| crystal | symmetry | method | result |
|---|---|---|---|
| RaPdF6 | R-3m | r²SCAN | field gradient Vzz (Ra) 0.82 ×10²¹ V/m²; field gradient's asymmetry (Ra) 0.00; field gradient Vzz (F) 21.6 ×10²¹ V/m²; field gradient's asymmetry (F) 0.16 |
| FePO4 | Pna21 | r2SCAN+U | field gradient Vzz (Fe) 1.20 ×10²¹ V/m²; field gradient's asymmetry (Fe) 0.78; field gradient Vzz (P) -0.30 ×10²¹ V/m²; field gradient's asymmetry (P) 0.11 |
| RbSrF3 | P4/mbm | r²SCAN | field gradient Vzz (Rb) 6.23 ×10²¹ V/m²; field gradient's asymmetry (Rb) 0.77; quadrupole coupling size (Rb) 20.1 MHz; highest NQR line (Rb) 11.0 MHz; field gradient Vzz (Sr) 0.187 ×10²¹ V/m²; field gradient's asymmetry (Sr) 0.00 |
| SrMgSn3 | I-4m2 | r²SCAN | field gradient Vzz (Sr) 3.15 ×10²¹ V/m²; field gradient's asymmetry (Sr) 0.00; quadrupole coupling size (Sr) 23.3 MHz; highest NQR line (Sr) 3.88 MHz; field gradient Vzz (Mg) -0.41 ×10²¹ V/m²; field gradient's asymmetry (Mg) 0.00 |
| Ti5RhIr4 | P4/mmm | r²SCAN | field gradient Vzz (Rh) 6.26 ×10²¹ V/m²; field gradient's asymmetry (Rh) 0.00 |
| Y4SiTe2S | P2/m | r2SCAN+rVV10 | field gradient Vzz (Si) 0.25 ×10²¹ V/m²; field gradient's asymmetry (Si) 0.84; field gradient Vzz (S) -0.85 ×10²¹ V/m²; field gradient's asymmetry (S) 0.79; quadrupole coupling size (S) 1.43 MHz; highest NQR line (S) 0.785 MHz |
| MnGa2Br4Cl4 | C2/m | r2SCAN+U+rVV10 | field gradient Vzz (Mn) -1.67 ×10²¹ V/m²; field gradient's asymmetry (Mn) 0.84; quadrupole coupling size (Mn) 13.3 MHz; highest NQR line (Mn) 3.62 MHz; field gradient Vzz (Ga) -4.47 ×10²¹ V/m²; field gradient's asymmetry (Ga) 0.67 |
| YSc2MgIn4 | R-3m | r²SCAN | field gradient Vzz (Mg) 0.26 ×10²¹ V/m²; field gradient's asymmetry (Mg) 0.00; quadrupole coupling size (Mg) 1.23 MHz; highest NQR line (Mg) 0.370 MHz |
| La2IrPd3Al4 | P-4m2 | r²SCAN | field gradient Vzz (La) 2.84 ×10²¹ V/m²; field gradient's asymmetry (La) 0.51; quadrupole coupling size (La) 14.1 MHz; highest NQR line (La) 2.95 MHz |
| C12H11ClO4S | P-1 | r2SCAN+rVV10 | field gradient Vzz (S) -20.2 ×10²¹ V/m²; field gradient's asymmetry (S) 0.23; quadrupole coupling size (S) 33.9 MHz; highest NQR line (S) 17.1 MHz; field gradient Vzz (Cl) 34.7 ×10²¹ V/m²; field gradient's asymmetry (Cl) 0.10 |
| K2ZnSe2 | Ibam | r2SCAN+rVV10 | field gradient Vzz (K) -1.09 ×10²¹ V/m²; field gradient's asymmetry (K) 0.71; quadrupole coupling size (K) 1.59 MHz; highest NQR line (K) 0.860 MHz; field gradient Vzz (Zn) -0.81 ×10²¹ V/m²; field gradient's asymmetry (Zn) 0.69 |
| Rb2OsCl6 | I4/mmm | r2SCAN+rVV10 | field gradient Vzz (Rb) -0.98 ×10²¹ V/m²; field gradient's asymmetry (Rb) 0.00; quadrupole coupling size (Rb) 3.18 MHz; highest NQR line (Rb) 1.59 MHz |